DFT-PBEsol gives Mn3Pd11 (C2/m) an average distance from the Pd site to its 12 nearest neighbors of 2.733 angstrom.